[r2SCAN] AlCe5 in P6/mmm: formation energy = -0.1 eV atom⁻¹
[MACE-MPA-0 (machine-learned potential)] FeMnSi4 in P4/mmm: formation energy = -0.4 eV atom⁻¹
[LDA] Pb2Sn2SeSTe2 in P2/m: formation energy = -0.4 eV atom⁻¹
[AM05] CsCl-type CoSi in Pm-3m: formation energy = -0.6 eV atom⁻¹ [experiment: CoSi (P213): formation enthalpy -100 kJ/mol, or -0.52 eV/atom (298 K)]
[r2SCAN] In28Ni12Li in Pm-3m: formation energy = -0.2 eV atom⁻¹
[r2SCAN] Ru2LaSiAs in I4mm: formation energy = -0.9 eV atom⁻¹
[r²SCAN+rVV10] C11H4Cl2F3N5O3S4 in P-1: formation energy = -0.3 eV atom⁻¹
[r²SCAN+D3] K2ZnSn2Se6 in P4/ncc: formation energy = -0.9 eV atom⁻¹
[r²SCAN+rVV10] GaRhCaSr in R3m: formation energy = -0.5 eV atom⁻¹
[HSE06] CaO: formation energy = -3.0 eV atom⁻¹ [experiment: formation enthalpy -634.9 kJ/mol (cubic, 298 K)]
[r²SCAN+rVV10] TlRb2P7 in P1: formation energy = -0.3 eV atom⁻¹
[MACE-MPA-0 (machine-learned potential)] Mg5Se4Te in I4/mmm: formation energy = -1.1 eV atom⁻¹
[r²SCAN+rVV10] Na3LaNd2Se6 in C2/m: formation energy = -2.0 eV atom⁻¹
[r2SCAN] InMn2N in P6_3/mmc (remark: not the ground state; doubtful: it includes the strain energy of another functional's geometry): formation energy = 0.0 eV atom⁻¹
[r2SCAN] CaNiIn2 in Cmcm: formation energy = -0.4 eV atom⁻¹
[WC] BaMgC2N4 in R-3m: formation energy = -0.7 eV atom⁻¹
[r2SCAN] NiRuSc2 in P4/mmm: formation energy = -0.6 eV atom⁻¹
[r²SCAN+rVV10] Hg2CuRb3Cl8 in P-3m1: formation energy = -1.4 eV atom⁻¹
[r²SCAN+rVV10] Rb2TaNiSe4 in Fddd: formation energy = -1.1 eV atom⁻¹
[HSE06] WRu3 in I4/mmm (remark: doubtful: it includes the strain energy of another functional's geometry): formation energy = 0.0 eV atom⁻¹
[r²SCAN0] hedenbergite (FeCaSi2O6): formation energy = -3.0 eV atom⁻¹ [experiment: formation enthalpy -2843.4 kJ/mol (hedenbergite, 298.15 K)]
[OFR2] hexagonal U3O8, initial space group Amm2 (remark: doubtful: it includes the strain energy of another functional's geometry): formation energy = -3.3 eV atom⁻¹ [experiment: U3O8 (alpha): formation enthalpy -3574.8 kJ/mol, or -3.3682 eV/atom (298 K)]
[r2SCAN] NiCu5Pt2 in I4/mmm: formation energy = -0.1 eV atom⁻¹
[r2SCAN] Sn4AlLa2Li3 in P-4m2: formation energy = -0.7 eV atom⁻¹
[r2SCAN] SnInCu2 in Amm2: formation energy = 0.0 eV atom⁻¹
[MS-PBEl] W3NbTi2N6 in R3 (remark: doubtful: it includes the strain energy of another functional's geometry): formation energy = -0.7 eV atom⁻¹
[r2SCAN] Cs2PtN5O15 in P3_221: formation energy = -0.6 eV atom⁻¹
[PBEsol] AgAsSeS in R3m: formation energy = -0.1 eV atom⁻¹
[PBE] delafossite PdCoO2 in R-3m: formation energy = -0.8 eV atom⁻¹
[HSE06] AlFe3Li4O8 in R-3m: formation energy = -2.1 eV atom⁻¹
[MS-PBEl] ScYCS in R3m: formation energy = -1.4 eV atom⁻¹
[r²SCAN+rVV10] Sr2P7Cl in C2/c: formation energy = -0.9 eV atom⁻¹